Computed values

Formula; Space group; Method; Result; measured
As3 O14 Sr5; P6₃/m; DFT-r2SCAN; "E_above_hull 0.0 meV per atom; cohesive energy Ec 5.00 eV atom⁻¹; mass density 4.55 g cm⁻³"; -
CrSnSbO6; P-31c; r2SCAN+U; "E_above_hull 56 meV per atom; mass density 6.49 g cm⁻³; formation enthalpy with spin-orbit coupling -1.927 eV atom⁻¹"; -
Ni1 O6 Sb2; P321; r2SCAN+U; "E_above_hull 60 meV per atom; mass density 6.80 g cm⁻³; formation enthalpy with spin-orbit coupling -1.549 eV atom⁻¹"; -
NpI3; Cmcm; r2SCAN+rVV10; "E_above_hull 0.0 meV per atom; cohesive energy Ec 3.74 eV atom⁻¹; mass density 6.79 g cm⁻³; formation enthalpy with spin-orbit coupling -1.350 eV atom⁻¹"; density 6.82 g/cm³ (orthorhombic), formation enthalpy -1.3 eV/atom (298 K)
Ag3(PF6)F2; C222; r2SCAN+rVV10; "E_above_hull 115 meV per atom; cohesive energy Ec 3.61 eV atom⁻¹; mass density 4.69 g cm⁻³"; -
alpha-Na₃SbS₄; -; DFT-r2SCAN; "E_above_hull 0.0 meV per atom; cohesive energy Ec 3.14 eV atom⁻¹; mass density 2.84 g cm⁻³; formation enthalpy with spin-orbit coupling -0.938 eV atom⁻¹"; -
Bi2 Fe1 In1 O6; R3; r2SCAN+U; "E_above_hull 38 meV per atom; mass density 8.39 g cm⁻³; formation enthalpy with spin-orbit coupling -1.465 eV atom⁻¹"; -
Ba3 H8 Mg1; P6₃mc; DFT-r2SCAN; "E_above_hull 55 meV per atom; cohesive energy Ec 2.74 eV atom⁻¹; mass density 4.08 g cm⁻³"; -
Au1 Cl12 Mn5; C2/m; r2SCAN+U+rVV10; "E_above_hull 36 meV per atom; mass density 3.59 g cm⁻³; formation enthalpy with spin-orbit coupling -1.383 eV atom⁻¹"; -
Fe1 O6 Ta1 Ti1; P4₂nm; r2SCAN+U; "E_above_hull 14 meV per atom; mass density 6.44 g cm⁻³; formation enthalpy with spin-orbit coupling -2.813 eV atom⁻¹"; -
Cl8 Sn2 Zr1; C2/m; r2SCAN+rVV10; "E_above_hull 34 meV per atom; cohesive energy Ec 3.74 eV atom⁻¹; mass density 3.35 g cm⁻³; formation enthalpy with spin-orbit coupling -1.607 eV atom⁻¹"; -
Ag2 As2 Ba1 Sr1; P3̄m1; r2SCAN+rVV10; "E_above_hull 0.0 meV per atom; cohesive energy Ec 3.71 eV atom⁻¹; mass density 6.33 g cm⁻³"; -
AcNbVO6; C2; r2SCAN+U; "E_above_hull 41 meV per atom; mass density 6.17 g cm⁻³; formation enthalpy with spin-orbit coupling -3.150 eV atom⁻¹"; -
Rb2TcCl2F4; C2/m; DFT-r2SCAN; "E_above_hull 46 meV per atom; cohesive energy Ec 3.97 eV atom⁻¹; mass density 3.62 g cm⁻³"; -
Cr2 Na1 O8 Tl3; P3̄m1; DFT-r2SCAN; "E_above_hull 0.0 meV per atom; cohesive energy Ec 4.33 eV atom⁻¹; mass density 6.30 g cm⁻³; formation enthalpy with spin-orbit coupling -1.642 eV atom⁻¹"; -
Cl1 F1 H2 Rb4; P2/m; r2SCAN+rVV10; "E_above_hull 36 meV per atom; cohesive energy Ec 2.68 eV atom⁻¹; mass density 3.01 g cm⁻³"; -
F1 La1 O4 W1; C2/m; DFT-r2SCAN; "E_above_hull 39 meV per atom; cohesive energy Ec 6.59 eV atom⁻¹; mass density 5.13 g cm⁻³; formation enthalpy with spin-orbit coupling -3.134 eV atom⁻¹"; -
Fe2 S3 Se1; Pm; DFT-r2SCAN; "E_above_hull 31 meV per atom; cohesive energy Ec 3.89 eV atom⁻¹; mass density 5.58 g cm⁻³"; -
Al7 Bi4 Cr1 O18; P2; r2SCAN+U; "E_above_hull 0.0 meV per atom; mass density 6.24 g cm⁻³; formation enthalpy with spin-orbit coupling -2.604 eV atom⁻¹"; -
B2 Ge1 Ni5 O10; Pmc2₁; r2SCAN+U; "E_above_hull 48 meV per atom; mass density 5.44 g cm⁻³"; -
Cl6 K4 Sn1; R3̄c; r2SCAN+rVV10; "E_above_hull 22 meV per atom; cohesive energy Ec 3.35 eV atom⁻¹; mass density 2.50 g cm⁻³; formation enthalpy with spin-orbit coupling -1.982 eV atom⁻¹"; -
B3 H12 Sc1; Fm3̄c; DFT-r2SCAN; "E_above_hull 0.0 meV per atom; cohesive energy Ec 3.43 eV atom⁻¹; mass density 1.05 g cm⁻³"; -
CsRb2Cl3; P-3m1; r2SCAN+rVV10; "E_above_hull 19 meV per atom; cohesive energy Ec 3.35 eV atom⁻¹; mass density 3.06 g cm⁻³"; -
Ag6 F12 Tl1; R3̄; DFT-r2SCAN; "E_above_hull 18 meV per atom; cohesive energy Ec 2.99 eV atom⁻¹; mass density 6.24 g cm⁻³; formation enthalpy with spin-orbit coupling -1.410 eV atom⁻¹"; -
C₆H₉N₇O₃; P1̄; r2SCAN+rVV10; "E_above_hull 277 meV per atom; cohesive energy Ec 4.59 eV atom⁻¹; mass density 1.68 g cm⁻³"; -
As2 Ca3 F1; C2/c; DFT-r2SCAN; "E_above_hull 66 meV per atom; cohesive energy Ec 4.16 eV atom⁻¹; mass density 3.38 g cm⁻³"; -
Cl6 Cs1 Ru1 Sr1; P312; r2SCAN+rVV10; "E_above_hull 111 meV per atom; cohesive energy Ec 3.72 eV atom⁻¹; mass density 2.89 g cm⁻³"; -
Ac2 S2 Se1; P3̄m1; r2SCAN+rVV10; "E_above_hull 23 meV per atom; cohesive energy Ec 5.79 eV atom⁻¹; mass density 6.49 g cm⁻³; formation enthalpy with spin-orbit coupling -2.480 eV atom⁻¹"; -
F6 Na1 Ti1 Tl1; P312; DFT-r2SCAN; "E_above_hull 22 meV per atom; cohesive energy Ec 4.67 eV atom⁻¹; mass density 4.09 g cm⁻³; formation enthalpy with spin-orbit coupling -3.188 eV atom⁻¹"; -
Ce1 Cs1 F4; Pnma; r2SCAN+U; "E_above_hull 0.0 meV per atom; mass density 5.43 g cm⁻³"; -
C₄H₅N₃O₂; P2₁/c; r2SCAN+rVV10; "E_above_hull 243 meV per atom; cohesive energy Ec 4.77 eV atom⁻¹; mass density 1.59 g cm⁻³"; -
Tl3La3NpS8; R-3m; r2SCAN+rVV10; "E_above_hull 64 meV per atom; cohesive energy Ec 5.02 eV atom⁻¹; mass density 5.59 g cm⁻³; formation enthalpy with spin-orbit coupling -1.705 eV atom⁻¹"; -